Calculated properties

crystal  space group  theory  result
lautite (CuAsS)  Pnma  r²SCAN  u_rms(S) along a at 298 K 0.091 Å; S rms displacement from equilibrium along b, ⟨u_b²⟩^(1/2), at 298 K 0.099 Å; root-mean-square displacement of sulfur along the c axis at 298 K 0.093 Å
FeNiSe4  P21/c, monoclinic  r²SCAN  u_rms(Se) along a at 298 K 0.067 Å; Se rms displacement from equilibrium along b, ⟨u_b²⟩^(1/2), at 298 K 0.066 Å; root-mean-square displacement of selenium along the c axis at 298 K 0.066 Å
MgS3Zn2  Cmc21, orthorhombic  r²SCAN  u_rms(Mg) along a at 298 K 0.106 Å; Mg rms displacement from equilibrium along b, ⟨u_b²⟩^(1/2), at 298 K 0.106 Å; root-mean-square displacement of magnesium along the c axis at 298 K 0.113 Å; u_rms(Zn) along a at 298 K 0.105 Å; Zn rms displacement from equilibrium along b, ⟨u_b²⟩^(1/2), at 298 K 0.105 Å; root-mean-square displacement of zinc along the c axis at 298 K 0.107 Å
Ag2MnGeS4  I-4  r²SCAN  root-mean-square displacement of sulfur along the c axis at 298 K 0.135 Å; root-mean-square displacement of sulfur perpendicular to the c axis at 298 K 0.123 Å
Sr2SnSbAs  P21/m  r2SCAN+rVV10  u_rms(Sb) along a at 298 K 0.131 Å; Sb rms displacement from equilibrium along b, ⟨u_b²⟩^(1/2), at 298 K 0.115 Å; root-mean-square displacement of antimony along the c axis at 298 K 0.127 Å; u_rms(As) along a at 298 K 0.128 Å; As rms displacement from equilibrium along b, ⟨u_b²⟩^(1/2), at 298 K 0.114 Å; root-mean-square displacement of arsenic along the c axis at 298 K 0.115 Å
CaZn11  I41/amd, tetragonal  r²SCAN  root-mean-square displacement of calcium along the c axis at 298 K 0.094 Å; root-mean-square displacement of calcium perpendicular to the c axis at 298 K 0.098 Å; root-mean-square displacement of zinc along the c axis at 298 K 0.096 Å; root-mean-square displacement of zinc perpendicular to the c axis at 298 K 0.101 Å
BaMgO7Si2Sr  P21, monoclinic  r²SCAN  u_rms(Mg) along a at 298 K 0.086 Å; Mg rms displacement from equilibrium along b, ⟨u_b²⟩^(1/2), at 298 K 0.075 Å; root-mean-square displacement of magnesium along the c axis at 298 K 0.075 Å; u_rms(Si) along a at 298 K 0.070 Å; Si rms displacement from equilibrium along b, ⟨u_b²⟩^(1/2), at 298 K 0.072 Å; root-mean-square displacement of silicon along the c axis at 298 K 0.071 Å
Cu2O5Y2  Pna21, orthorhombic  r²SCAN  u_rms(Y) along a at 298 K 0.074 Å; Y rms displacement from equilibrium along b, ⟨u_b²⟩^(1/2), at 298 K 0.066 Å; root-mean-square displacement of yttrium along the c axis at 298 K 0.075 Å; u_rms(Cu) along a at 298 K 0.070 Å; Cu rms displacement from equilibrium along b, ⟨u_b²⟩^(1/2), at 298 K 0.095 Å; root-mean-square displacement of copper along the c axis at 298 K 0.072 Å
melilite-type Ba2CuGe2O7  -  r²SCAN  root-mean-square displacement of barium along the c axis at 298 K 0.103 Å; root-mean-square displacement of barium perpendicular to the c axis at 298 K 0.102 Å; root-mean-square displacement of copper along the c axis at 298 K 0.131 Å; root-mean-square displacement of copper perpendicular to the c axis at 298 K 0.086 Å; root-mean-square displacement of germanium along the c axis at 298 K 0.080 Å; root-mean-square displacement of germanium perpendicular to the c axis at 298 K 0.083 Å
tavorite-type FLiNiO4S  -  r2SCAN+U  u_rms(S) along a at 298 K 0.071 Å; S rms displacement from equilibrium along b, ⟨u_b²⟩^(1/2), at 298 K 0.078 Å; root-mean-square displacement of sulfur along the c axis at 298 K 0.095 Å; u_rms(O) along a at 298 K 0.095 Å; O rms displacement from equilibrium along b, ⟨u_b²⟩^(1/2), at 298 K 0.106 Å; root-mean-square displacement of oxygen along the c axis at 298 K 0.119 Å
SnSr5Te6  C2/m, monoclinic  r2SCAN+rVV10  u_rms(Te) along a at 298 K 0.109 Å; Te rms displacement from equilibrium along b, ⟨u_b²⟩^(1/2), at 298 K 0.109 Å; root-mean-square displacement of tellurium along the c axis at 298 K 0.109 Å
Cu2NiO3  Pmmn, orthorhombic  r2SCAN+U  u_rms(Cu) along a at 298 K 0.064 Å; Cu rms displacement from equilibrium along b, ⟨u_b²⟩^(1/2), at 298 K 0.074 Å; root-mean-square displacement of copper along the c axis at 298 K 0.090 Å; u_rms(Ni) along a at 298 K 0.061 Å; Ni rms displacement from equilibrium along b, ⟨u_b²⟩^(1/2), at 298 K 0.074 Å; root-mean-square displacement of nickel along the c axis at 298 K 0.073 Å